First-principles data

We ran DFT (r2SCAN) on HfMnIr2 [Pmmm] and found that its ΔE_hull is 45 meV/atom, its atomization energy per atom is 6.75 eV per atom, its density of states at the Fermi energy is 0.27 per eV per atom, its bare Sommerfeld coefficient is 2.56 mJ/(mol K²), its mass density is 16.3 g/cm^3 and its formation energy per atom including spin-orbit coupling is -0.786 eV per atom.